DFT results

- monoclinic PdS4Y5 (C2/m): DFT-r2SCAN imaginary part of the interband dielectric function at 0.5 eV 56, imaginary part of the interband dielectric function at 0.75 eV 33, imaginary part of the interband dielectric function at 1 eV 36, imaginary part of the interband dielectric function at 1.25 eV 22, imaginary part of the interband dielectric function at 1.5 eV 14, imaginary part of the interband dielectric function at 2 eV 8.0